HSE06 run on NiCuZnAl [Cmm2] finished: volume of the conventional unit cell (8 atoms) = 99.67 Å³, volume per atom = 12.46 Å³
MACE-MPA-0 (machine-learned potential) run on CdHg₄Se₂Te₃ [I4̄m2] finished: conventional cell volume = 691.9 Å³, number of formula units Z = 2, volume per atom = 34.59 Å³
rVV10 run on Te₄Sb₃AsI₄ [Cm] finished: cell volume (Z = 2) = 887.0 Å³
GFN1-xTB (tight binding) run on SnCSi₆ [P4̄2m] finished: cell volume = 157.7 Å³, number of formula units Z = 1
rev-vdW-DF2 run on Mo3WS12 [Cm] finished: unit-cell volume = 756.9 Å³, number of formula units Z = 2
r²SCAN run on Fe₅TiO₉ [Cc] finished: cell volume V = 607.2 Å³, number of atoms in the cell = 60, volume per atom = 10.12 Å³
r²SCAN+D3(BJ) run on Mo₂Re₂S₇Se [P3m1] finished: unit cell volume = 218.1 Å³, number of formula units Z = 1, volume per atom = 18.18 Å³
r²SCAN run on In₂Ti₆Si₂O(PO₄)₁₂ [R3̄] finished: volume of the unit cell (hexagonal axes) = 2801 Å³, number of formula units Z = 3
HSE06 run on Zn3WN4 [P63mc] finished: cell volume V = 196.5 Å³, number of formula units Z = 2
r²SCAN run on Ti6C2O [C2/m] finished: volume of the unit cell (Z = 2) = 230.8 Å³, volume per atom = 12.82 Å³
MACE-MPA-0 (machine-learned potential) run on TiGe [F4̄3m] finished: volume of the conventional unit cell (Z = 4) = 206.2 Å³
PET-OMat-S (machine-learned potential) run on CuZnAs [P63mc] finished: conventional cell volume = 111.0 Å³, number of atoms in the cell = 6
r²SCAN run on Sr2ZnTeO6 [P21/c] finished: unit cell volume = 251.6 Å³, number of atoms in the cell = 20
PBE run on LuOCl [P4/nmm] finished: unit-cell volume (Z = 2) = 99.36 Å³
r²SCAN+rVV10 run on half-Heusler FeZrTe finished: unit cell volume = 220.1 Å³, number of formula units Z = 4
LDA run on B2 NiAl finished: cell volume V = 22.79 Å³, number of formula units Z = 1, volume per atom = 11.39 Å³
r²SCAN run on Co₂PtAl₃ [P2/m] finished: unit cell volume (6 atoms) = 74.25 Å³
GFN1-xTB (tight binding) run on ordered PbS₀.₂₅Se₀.₅Te₀.₂₅ [R3m] finished: unit cell volume (hexagonal axes) = 630.7 Å³, number of atoms in the cell = 24
r²SCAN+rVV10 run on Rb₂NiCrS₄ [Fddd] finished: conventional cell volume (Z = 8) = 1578 Å³
r²SCAN run on ordered HgS₀.₈Se₀.₂ [Cm] finished: volume of the conventional unit cell (20 atoms) = 534.0 Å³, volume per atom = 26.70 Å³
PBE+D3(BJ) run on W2MoReSe8 [P3m1] finished: unit-cell volume (12 atoms) = 235.1 Å³
SevenNet-0+D3(BJ) (machine-learned potential) run on TaI₃Br [C2/m] finished: unit cell volume (20 atoms) = 666.3 Å³
r²SCAN run on BaZn₂F₆ [C2/m] finished: volume of the unit cell = 286.2 Å³, number of atoms in the cell = 18, volume per atom = 15.90 Å³
PBEsol run on TiSiAs [P4/nmm] finished: cell volume V = 92.10 Å³, number of formula units Z = 2
Stillinger-Weber (force field) run on CdZn₃S₄ [P4̄3m] finished: unit-cell volume = 168.6 Å³, number of formula units Z = 1
r²SCAN+D3 run on IrAsI [P-3m1] finished: unit cell volume (6 atoms) = 143.5 Å³, volume per atom = 23.92 Å³
PET-MAD-S 1.6 (machine-learned potential) run on Ta₄WZr₂C₇ [Cm] finished: volume of the unit cell (Z = 2) = 321.7 Å³
OFR2 run on MnP-type IrSi [Pnma] finished: volume of the unit cell = 113.1 Å³, number of atoms in the cell = 8
r²SCAN run on Sc₂MgPd₂ [P4/mbm] finished: conventional cell volume = 191.4 Å³, number of formula units Z = 2
rSCAN run on wurtzite LiF [P63mc] finished: unit cell volume = 39.74 Å³, number of formula units Z = 2
HSE06+D3 run on AgCuBeSiTe4 [I-4] finished: unit-cell volume (16 atoms) = 403.2 Å³, volume per atom = 25.20 Å³
PBEsol run on Ta5AuC4 [P63/mmc] finished: cell volume V (Z = 2) = 247.6 Å³, volume per atom = 12.38 Å³